Computed values

Crystal & Symmetry & Case & Functional & Result & experimental value \\
\hline
BaF8In2Ti & P2/m, monoclinic & - & r²SCAN+U shifted to the HSE06 gap & principal index of refraction at λ = 589 nm with vibration direction 29° from c 1.81; n_b(589 nm) 1.95; refractive index at 589 nm in a direction 32° from the a axis 1.99 & - \\
V5Cr & Cmmm & - & r2SCAN meta-GGA & real part of the dielectric constant at a wavelength of 633 nm 3.9; absorptive part ε_2 of the complex permittivity for 633 nm light 22 & - \\
CoNi2Ti3 & P4/mmm, tetragonal & - & r2SCAN meta-GGA & DOS at the Fermi level 0.86 per eV per atom & - \\
CaMo2O8Sc & I-4, tetragonal & - & r²SCAN+U shifted to the HSE06 gap & ordinary refractive index at 589 nm 2.23; index of refraction for c-polarized light (589 nm) 1.93 & - \\
In3S6Sc & R3, rhombohedral & - & r²SCAN shifted to the HSE06 gap & ordinary refractive index at 589 nm 3.02; index of refraction for c-polarized light (589 nm) 2.99 & - \\
AlSn3Zr12 & P4/mmm, tetragonal & - & r2SCAN meta-GGA & interband imaginary permittivity ε″ at 3 eV 14; interband imaginary permittivity ε″ at 5 eV 8.7 & - \\
ScPdIn5 & P4/mmm & - & r2SCAN meta-GGA & R(450 nm) 56 %; R(550 nm) 66 %; R(633 nm) 66 %; R(650 nm) 65 % & - \\
C32H26Mn2N4O10 & P-1 & - & r²SCAN+rVV10 & μ_0M_s 0.17 T & - \\
Ta2WNi & P4/mmm & - & r2SCAN meta-GGA & N(E) within ~0.2 eV of E_F 0.892 states/eV per atom; mean magnitude of the group velocity on the Fermi surface 3.308 10⁵ m/s & - \\
TiFeRuRh & F-43m & - & r2SCAN meta-GGA & Bader volume averaged over Ti sites 8.9 Å³; Bader volume averaged over Fe sites 10.9 Å³; Bader volume averaged over Ru sites 17.9 Å³; Bader volume averaged over Rh sites 17.9 Å³ & - \\
CdF6Ru & R-3, rhombohedral & - & r2SCAN meta-GGA & nearest-neighbour bond length d(Ru–F) 1.92 Å; nearest-neighbour bond length d(Cd–F) 2.23 Å & - \\
F-43m AlP(110) on R-3c Ga2O3(01-12) & - & - & r²SCAN+rVV10 with HSE06 band edges & valence band step from Ga2O3 to AlP 2.88 eV; conduction band step from Ga2O3 to AlP 0.51 eV & - \\
alumotantite (aluminum tantalate) & - & - & DD-r²SCANH with spin-orbit coupling & theoretical band gap 5.84 eV & - \\
CrPd3S4 & P-43m, cubic & - & r2SCAN meta-GGA & total magnetic moment per atom 0.00 μB/atom & - \\
C16H26Cl4N2O8Pt & P-1, triclinic & - & r²SCAN+rVV10 & elastic stiffness C11 25.6 GPa; elastic stiffness C12 15.0 GPa; elastic stiffness C13 11.9 GPa; elastic stiffness C22 31.6 GPa; elastic stiffness C23 14.0 GPa; elastic stiffness C33 38.4 GPa & - \\
HfNbTe6Zr & P3m1, trigonal & +1.6% equibiaxial strain in (0001), other strain components zero & HSE06 hybrid DFT & N(E) within ~0.2 eV of E_F 0.343 states/eV per atom & - \\
C8H24N4O20P4 & P-1 & - & HSE06 hybrid DFT & theoretical E_g (direct) 7.03 eV; theoretical fundamental gap including spin–orbit effects 7.01 eV & - \\
MnO4ScTi & Imma, orthorhombic & - & r2SCAN meta-GGA & heat of formation -3.04 eV per atom & - \\
Ag3Cr2Se6Ti & C2/m, monoclinic & - & r2SCAN meta-GGA & DOS at the Fermi level 0.045 per eV per atom & - \\
CoO6RuSr2 & C2/m, monoclinic & - & r²SCAN+U & bulk modulus K 164 GPa & - \\
ZnAlPS & Pmc21 & - & HSE06 hybrid DFT & theoretical E_g (direct) 3.08 eV & - \\
CdI2-type vanadium diiodide & - & - & r²SCAN+U+rVV10 & convex hull distance ΔE_hull 0.0 meV/atom; ρ 5.18 g/cm³; ΔH_f (incl. SOC) -0.755 eV per atom & density = 5.26 g/cm³, formation enthalpy = -60.1 kcal/mol (298 K) \\
W6GeSi & Pm-3 & - & DFT (PBEsol) & wavenumber of the lowest-lying optical phonon at the Brillouin zone centre (negative if imaginary) 105.3 cm^-1; λ_e-ph 0.477; electron mean free path (EMFP) at 300 K 6.675 nm & - \\
Ti4AuAg & P4/mmm & - & MACE-MPA-0 (machine-learned potential) & wavenumber of the lowest-lying optical phonon at the Brillouin zone centre (negative if imaginary) 64.51 cm^-1 & - \\